Ca3(BH4)3(BO3) (Cmc21)
functional: DFT (r2SCAN)
elastic tensor component C44: 20.8 GPa
elastic tensor component C55: 23.2 GPa
elastic tensor component C66: 25.2 GPa

orthorhombic AlPt2Y6 (Immm, orthorhombic)
functional: DFT (r2SCAN)
elastic tensor component C44: 27.9 GPa
elastic tensor component C55: 26.3 GPa
elastic tensor component C66: 29.9 GPa

orthorhombic ScCuSrSe2S (Cmcm, orthorhombic)
functional: DFT (r2SCAN)
elastic tensor component C11: 134 GPa
elastic tensor component C12: 36.5 GPa
elastic tensor component C13: 30.1 GPa
elastic tensor component C22: 98.3 GPa
elastic tensor component C23: 37.8 GPa
elastic tensor component C33: 126 GPa

rhombohedral PtTb7I12 (R-3, rhombohedral)
functional: r²SCAN+rVV10
elastic tensor component C11: 46.9 GPa
elastic tensor component C12: 13.9 GPa
elastic tensor component C13: 14.2 GPa
elastic tensor component C33: 42.7 GPa
elastic tensor component C44: 16.2 GPa
elastic tensor component C14: 3.5 GPa

monoclinic PdLa3Si3 (C2/m, monoclinic)
functional: DFT (r2SCAN)
elastic tensor component C46: 7.6 GPa

La8CuSi2 (C2/m)
functional: DFT (r2SCAN)
elastic tensor component C44: 26.4 GPa
elastic tensor component C55: 14.9 GPa
elastic tensor component C66: 23.0 GPa
elastic tensor component C15: -9.5 GPa
elastic tensor component C25: -0.6 GPa
elastic tensor component C35: -2.9 GPa

YRuPO (P4/nmm)
functional: DFT (r2SCAN)
elastic tensor component C11: 246 GPa
elastic tensor component C12: 120 GPa
elastic tensor component C13: 77.9 GPa
elastic tensor component C33: 139 GPa
elastic tensor component C44: 28.1 GPa
elastic tensor component C66: 132 GPa

Ni(BrO4)2·6H2O (P-3)
functional: r²SCAN+rVV10
elastic tensor component C15: 0.8 GPa

hexagonal Hg3Eu (P6_3/mmc, hexagonal)
functional: DFT (r2SCAN)
elastic tensor component C11: 56.8 GPa
elastic tensor component C12: 34.2 GPa
elastic tensor component C13: 31.1 GPa
elastic tensor component C33: 71.3 GPa
elastic tensor component C44: 12.6 GPa

hexagonal RbScSe2O6 (P6_3mc, hexagonal)
functional: DFT (r2SCAN)
elastic tensor component C11: 142 GPa
elastic tensor component C12: 46.9 GPa
elastic tensor component C13: 18.4 GPa
elastic tensor component C33: 26.4 GPa
elastic tensor component C44: 13.4 GPa

triclinic Al3Si2O10H3 (P-1, triclinic)
functional: DFT (r2SCAN)
elastic tensor component C45: -3.5 GPa
elastic tensor component C46: 2.0 GPa
elastic tensor component C56: -6.9 GPa

orthorhombic TaZrMn2O8 (Cmmm, orthorhombic)
functional: r²SCAN+U
elastic tensor component C44: 114 GPa
elastic tensor component C55: 62.0 GPa
elastic tensor component C66: 43.0 GPa

monoclinic CrMnSe4 (P2/m, monoclinic)
functional: r²SCAN+rVV10
elastic tensor component C46: -6.2 GPa

PbZrO4 (I41/a)
functional: DFT (r2SCAN)
elastic tensor component C16: 7.9 GPa

triclinic WBa3O6 (P-1, triclinic)
functional: DFT (r2SCAN)
elastic tensor component C44: 12.7 GPa
elastic tensor component C55: 39.5 GPa
elastic tensor component C66: 42.4 GPa
elastic tensor component C14: 5.5 GPa
elastic tensor component C15: -10.1 GPa
elastic tensor component C16: -5.0 GPa

Ca5Sn4 (C2/m)
functional: DFT (r2SCAN)
elastic tensor component C46: 1.3 GPa